Calculated properties

1. CuZn2O3 in Pm: r2SCAN largest atomic moment 0.59 μB, magnetisation 0.00 T, lead of parallel spins over the best other order -42 meV per magnetic atom
2. GaP<sub>3</sub>N<sub>6</sub> in Fdd2, temperature: 300, mass of: Ga, mass: 31.0: Boltzmann equation in r²SCAN, with Ga's mass set to 31 mean lattice thermal conductivity at 300 K by the Boltzmann equation in r2SCAN, with one element's mass changed 27.36 W/(m K), lattice thermal conductivity in its best direction at 300 K by the Boltzmann equation in r2SCAN, with one element's mass changed 35.40 W/(m K), lattice thermal conductivity in its worst direction at 300 K by the Boltzmann equation in r2SCAN, with one element's mass changed 20.18 W/(m K), ratio of the best direction's lattice thermal conductivity to the worst's at 300 K by the Boltzmann equation in r2SCAN, with one element's mass changed 1.75, mean lattice thermal conductivity with one isotope of each element at 300 K by the Boltzmann equation in r2SCAN, with one element's mass changed 27.48 W/(m K), mean width of the phonons, as a share of their frequency, at 300 K by the Boltzmann equation in r2SCAN, with one element's mass changed 0.59 %